DFT results

crystal & space group & functional & remark & result \\
\hline
MnInNO & Pmc2$_1$ & PBEsol+SOC & not the ground state & magnetic moment 4.83 μB/formula unit \\
ZnSnN2 & Pmc21 & r²SCAN & - & net magnetic moment 0.00 μB/formula unit \\
GdCuGe & P6$_3$/mmc & r²SCAN & the magnetic order is undecided & net moment per formula unit 0.00 μB \\
Be$_9$Te$_6$Se$_2$Br$_2$ & Pmm2 & r2SCAN+rVV10 & - & total spin moment 0.00 μB/formula unit \\
RaBa(O2)2 & C2/m & r2SCAN+rVV10 & - & magnetic moment 0.00 μB per formula unit \\
Zn$_2$TiO$_4$ & Imma & HSE06 & - & net magnetic moment 0.00 μB per formula unit \\
Ca₂AlCl₇ & C2 & r²SCAN & - & net moment 0.00 μB/formula unit \\
ZnGe(NH$_3$)$_2$(NH)S$_2$ & R3 & HSE06 & - & magnetic moment per formula unit 0.00 μB \\
PrAsO3 & P21/m & r²SCAN & 4f moments left out & total spin moment 0.00 μB/formula unit \\
MgSc$_4$N$_3$F & P3m1 & r²SCAN & the magnetic order is undecided & total spin moment 1.02 μB per formula unit \\
HfVO4 & Cmmm & r²SCAN & other calculations of this phase find no net moment & net moment per formula unit 1.00 μB \\
RuBe3Cd4Sn8P16 & I-4 & r²SCAN & - & magnetic moment 0.00 μB per formula unit \\
NpZrB4 & P6/mmm & r²SCAN & - & net magnetic moment 0.00 μB/formula unit \\
HfNbNi14 & P4/mmm & r²SCAN & - & total magnetization 5.58 μB per formula unit \\
La$_3$SbO$_4$Cl$_4$ & Pmm2 & HSE06 & - & magnetic moment per formula unit 0.00 μB \\
Tl2MnBr2Cl4 & I4/mmm & PBEsol & another spin order may be lower & total magnetic moment 3.00 μB per formula unit \\
Bi$_{15}$Sc$_{16}$RhO$_{48}$ & R3 & r²SCAN & - & magnetic moment 0.00 μB per formula unit \\
MoCo$_2$Ni & I$\bar{4}$m2 & optB86b-vdW & another spin order may be lower & total magnetic moment per formula unit 1.25 μB \\
Pb6BeI14 & R3 & rev-vdW-DF2 & - & total magnetic moment 0.00 μB per formula unit \\
V$_2$RuIrO$_8$ & P2/m & LDA & - & magnetic moment 0.25 μB/formula unit \\
Sc5Sb3O12 & I-43m & r²SCAN & - & total magnetization 0.00 μB per formula unit \\
Ge2PoO6 & P-31m & HSE06 & - & net magnetic moment 0.00 μB per formula unit \\
rock-salt ErS & - & PBEsol & 4f moments left out & total spin moment 0.00 μB per formula unit \\
Ti$_5$Al$_2$Sb & I4/mcm & r²SCAN & - & magnetic moment 0.00 μB/formula unit \\
Ba4IrO6(O2) & C2/m & r²SCAN & - & total spin moment 0.00 μB/formula unit \\
CaY$_2$Te$_2$Br$_4$ & C2/m & r2SCAN+rVV10 & - & net magnetic moment 0.00 μB per formula unit \\
BaHg(SCN)4 & I-4 & r²SCAN & - & net magnetic moment 0.00 μB/formula unit \\
MgBe2B2 & P-3m1 & r2SCAN+rVV10 & - & net moment per formula unit 0.00 μB \\
Nd2PdPtO5 & Pm & r²SCAN & 4f moments left out & magnetic moment 0.00 μB/formula unit \\
CsScMnBr$_6$ & P312 & optB88-vdW & another spin order may be lower & total magnetic moment per formula unit 5.00 μB \\
CaLa$_2$RhS$_2$O$_4$ & P$\bar{1}$ & PBEsol & another spin order may be lower & total spin moment 0.67 μB per formula unit \\
gamma′-Fe4N & Pm-3m & B3LYP & - & net magnetic moment 10.97 μB per formula unit \\